DFT results

## cubic potassium zinc fluoride
PBEsol results
polycrystalline P-wave velocity: 5.678 km/s
transverse wave speed c_T in a polycrystalline solid: 3.022 km/s
Debye temperature from elastic constants: 423.6 K
experiment: longitudinal speed of sound 5.733 km/s (cubic perovskite, 295 K, isotropic Hill average of measured single-crystal elastic constants, ultrasonic pulse), transverse speed of sound 3.121 km/s (cubic perovskite, 295 K, isotropic Hill average of measured single-crystal elastic constants, ultrasonic pulse), Debye temperature 437.3 K (cubic perovskite, 295 K, from elastic constants, from Hill-average sound velocities, ultrasonic pulse)

## KPt2P2 in I4/mmm
r2SCAN results
flat-surface solar absorptance: 50 %
quasi-static Q_LSPR (−ε_1/ε_2) at 633 nm: 0.00
reflectivity at 633 nm: 31 %
visible light transmittance of a 10 nm thick film: 56 %

## BaSrF2ClI in Pm
PBEsol results
average bond length from Sr to its 4 closest atoms: 2.479 Å

## SrSn2P2 in R-3m
r2SCAN results
mass density: 4.91 g/cc
signed distance to the hull of all other phases (positive above): -21 meV per atom
atomization energy per atom: 3.62 eV atom⁻¹

## Al4SbAs3 in P-43m
PBE results
hole effective mass (harmonic mean over directions): 0.193 m_e
Hill shear modulus: 37.30 GPa
modulus of elasticity (Hill average): 92.97 GPa
C11: 96.12 GPa
C12: 43.56 GPa

## BaIrGe3 in I4mm
r2SCAN+rVV10 results
mass density: 8.64 g/cc
signed distance to the hull of all other phases (positive above): -35 meV per atom
atomization energy per atom: 4.98 eV atom⁻¹
total density of states (TDOS) at E_F: 0.33 per eV per atom

## UOs2Si2 in I4/mmm
r2SCAN results
mass density: 13.44 g/cc
signed distance to the hull of all other phases (positive above): -91 meV per atom
atomization energy per atom: 6.89 eV atom⁻¹
total density of states (TDOS) at E_F: 0.61 per eV per atom

## WRu2B5 in P-6m2
B3LYP results
E_form: -0.3 eV atom⁻¹